The (0001) face of HoH2I [No. 166] was studied in r2SCAN+rVV10 (remark: 4f levels left out), where its surface ionization energy equals 5.14 eV.
Within r2SCAN+rVV10, CsKGeSe2S [No. 12] is found to have an electron mass (along b) of 0.74 m_e, an electron mass (at 19° from the normal to the ab plane) of 0.75 m_e and an electron mass (at 19° from a) of 2.5 m_e.